When HfNi5Pt6 in Cmmm is calculated with r2SCAN, the shortest Ni–Pt distance is 2.58 Å and the shortest Hf–Pt distance is 2.71 Å.